| Crystal | Space group | System | Method | Remark | Result |
|---|---|---|---|---|---|
| CsRbOsO4 | I-4 | - | GGA-PBEsol | - | lowest ω_opt(Γ) (< 0 if imaginary) 48.43 cm^-1; average electronic part of the relative permittivity 2.521; directionally averaged long-wavelength refractive index 1.588 |
| YScAs | P4/nmm | - | GGA-PBEsol | - | lowest ω_opt(Γ) (< 0 if imaginary) 108.3 cm^-1; basal-plane ρ_e-ph at 300 K 29.00 μΩ·cm; c-axis ρ_e-ph at 300 K 210.3 μΩ·cm; e-ph coupling constant 0.300; electron MFP at 300 K 4.511 nm |
| VNb2 | I4/mmm | - | PET-OMat-S (machine-learned potential) | - | lowest ω_opt(Γ) (< 0 if imaginary) 154.0 cm^-1 |
| Fe2Sb2O7 | C2/m | - | r²SCAN | not the ground state | lowest ω_opt(Γ) (< 0 if imaginary) 75.84 cm^-1 |
| titanium trialuminide | Pm-3m | lattice parameters set to TiRu3 values | HSE | - | lowest ω_opt(Γ) (< 0 if imaginary) 320.3 cm^-1 |
| GaAl4SbAs4 | Imm2 | external pressure of 6 GPa | r²SCAN | - | lowest ω_opt(Γ) (< 0 if imaginary) 56.71 cm^-1 |
| AlB2-type tantalum diboride | - | biaxial ε_∥ = +2.4%, (10-10) plane | HSE | - | lowest ω_opt(Γ) (< 0 if imaginary) 331.7 cm^-1 |
| Ag5Sn | C2 | - | GGA-PBEsol | - | lowest ω_opt(Γ) (< 0 if imaginary) 69.73 cm^-1 |
| SrTaP2O8 | C2/m | biaxial ε_∥ = -1%, (001) plane | r²SCAN | - | lowest ω_opt(Γ) (< 0 if imaginary) 29.06 cm^-1 |
| Pb3Bi2Se6 | R-3m | - | rev-vdW-DF2 | - | lowest ω_opt(Γ) (< 0 if imaginary) 23.17 cm^-1 |
| ordered Hg0.5Zn0.5Se | P-4m2 | - | LDA | - | lowest ω_opt(Γ) (< 0 if imaginary) 36.58 cm^-1 |
| RbAgCl2 | P4/nmm | - | PET-OMat-S (machine-learned potential) | - | lowest ω_opt(Γ) (< 0 if imaginary) 28.81 cm^-1 |
| ScPt2Ag | P4/mmm | - | HSE | - | lowest ω_opt(Γ) (< 0 if imaginary) 97.05 cm^-1 |
| Li2CdSnBr6 | R3 | - | HSE | - | lowest ω_opt(Γ) (< 0 if imaginary) 47.12 cm^-1 |
| RuSi | Pnma | - | HSE | - | lowest ω_opt(Γ) (< 0 if imaginary) 124.6 cm^-1 |
| Zr2Ir3Al2 | R-3m | lattice parameters set to Zr2Ir3In2 values | r²SCAN | - | lowest ω_opt(Γ) (< 0 if imaginary) 70.52 cm^-1 |